DFT (PBEsol) run on Fe3Ni (Immm) finished: cell volume (Z = 2) = 88.48 Å³, volume per atom = 11.06 Å³